First-principles data

hybrid DFT (HSE06) predicts that the C_{i}–Cl_{C} complex in 4H-silicon carbide (remark: Cl_C–C_i(-1) has rearranged away from the named sites; shallow levels aren't counted) has a lowest stable charge of -1 e.
hybrid DFT (HSE06) gives the Na_{Cd}–Na_{Cd} complex in zinc blende cadmium telluride (F-43m) (remark: shallow levels aren't counted) a lowest stable charge of -2 e.